First-principles data

Formula & Functional & Remark & Result \\
\hline
amorphous Sb34Ge24As11Te31 & r2SCAN with HSE06's shift & a learned potential made the glass; this method failed a lab check: Tauc gap, between like materials & computed optical band gap E$_{g}$ from the Tauc plot 0.294 eV \\
non-crystalline Si$_{0.83}$Ca$_{0.17}$O$_{1.696}$N$_{0.089}$ & r2SCAN with HSE06's shift & a learned potential made the glass & computed optical band gap E$_{g}$ from the Tauc plot 6.587 eV; index of refraction (n) for 633 nm light 1.539 \\
amorphous Si70Zr18B12 oxynitride with 68% N & r2SCAN with HSE06's shift & a learned potential made the glass & computed optical band gap E$_{g}$ from the Tauc plot 3.298 eV; index of refraction (n) for 633 nm light 2.022 \\
non-crystalline 90HfO$_{2}$–10TiO$_{2}$ (mol%) & r2SCAN with HSE06's shift & a learned potential made the glass & computed optical band gap E$_{g}$ from the Tauc plot 4.316 eV; index of refraction (n) for 633 nm light 2.117 \\
non-crystalline Si$_{0.9}$Zr$_{0.1}$O$_{1.455}$N$_{0.364}$ & r2SCAN with HSE06's shift & a learned potential made the glass & computed optical band gap E$_{g}$ from the Tauc plot 5.061 eV; index of refraction (n) for 633 nm light 1.649 \\